Computed values

compound; symmetry; case; observed; method; remark; result
La3Zn2Al9; Immm; -; -; DFT-r2SCAN; -; "real permittivity ε′ at 633 nm -3.6; absorptive part ε_2 of the complex permittivity for 633 nm light 28"
Pb4SSe2Te; Cmme; -; -; GFN1-xTB (tight binding); -; K_0 99 GPa
Gd2W4O15; P21/c; -; -; DFT-r2SCAN; -; V/N 16 Å³/atom
TiNi2Pt2; P2/m; 1 + 1 superlattice; -; DFT (LDA); doubtful: it includes the strain energy of another functional's geometry; heat of formation -0.2 eV/atom
AlSb0.4375P0.5625/InP heterojunction on InP(001); -; -; -; HSE06+SOC; -; "barrier height for holes going from the first layer to the second layer 0.333 eV; calculated band gap E_g of the first layer 1.300 eV; calculated band gap E_g of the second layer 1.384 eV"
zinc-blende InAs; F-43m; interstitial In; -; r²SCAN+rVV10 with HSE06 band edges; further charges may be stable; number of unpaired electrons in the +2 charge state 1
Sc2Mg3Ru; P4/mmm; -; -; DFT-r2SCAN; -; "interband contribution to ε_2 at 0.5 eV 51; interband contribution to ε_2 at 0.75 eV 44; interband contribution to ε_2 at 1 eV 36; interband contribution to ε_2 at 1.25 eV 44; interband contribution to ε_2 at 1.5 eV 33; interband contribution to ε_2 at 2 eV 20"
TiCoP (001) surface; Pnma; Co termination above P; -; DFT-r2SCAN; -; mean of the two principal surface stresses (tension positive) 2.1 N/m
rocksalt sodium iodide; -; -; formation enthalpy = -287.8 kJ/mol, or -1.491 eV/atom (298 K); BEEF-vdW, with its ensemble's spread; -; heat of formation -1.3 eV/atom
La2Co2Zn3; C2/m; -; -; DFT-r2SCAN; -; "lanthanum electric field gradient (V_zz) 10.3 ×10²¹ V/m²; EFG asymmetry parameter η at the La site 0.35; absolute value of eQV_zz/h at the lanthanum nucleus 51.3 MHz; max. NQR freq. (La) 10.8 MHz; cobalt electric field gradient (V_zz) -2.20 ×10²¹ V/m²; EFG asymmetry parameter η at the Co site 0.33"
NaLuPo2; R-3m; -; -; optB88-vdW; -; minimum optical phonon frequency ω_min at the Γ point (imaginary modes negative) 70.08 cm-1
HfPtSSe3; P3m1; at 6 GPa; -; rVV10; -; minimum optical phonon frequency ω_min at the Γ point (imaginary modes negative) 40.89 cm-1
Li3Au5; Cmmm; -; -; DFT-r2SCAN; -; calculated energy gap 0.0 eV
Sc2Pd4InSn; R-3m; -; -; DFT-r2SCAN; -; "occupation n_5p per In atom 2.5; centroid of the occupied In 5p PDOS (E_F = 0) -3.01 eV; occupation n_5s per Sn atom 1.4; centroid of the occupied Sn 5s PDOS (E_F = 0) -8.20 eV; occupation n_5p per Sn atom 3.1; centroid of the occupied Sn 5p PDOS (E_F = 0) -3.42 eV"
SrAg2GeS2Se2; P1; ordered P1 structure with 56% unlike-atom pairs; -; DFT-HSE06; -; V/N 24 Å³/atom
Ir(001)/corundum-type In2O3(0001) stack; -; -; -; r²SCAN+rVV10; -; separation between the metal and substrate slabs 1.96 Å